Simulation summary

We ran DFT (r2SCAN) on TiIrZnAl [F-43m] and found that its harmonic average of the effective mass of holes over crystal directions is 0.624 m₀.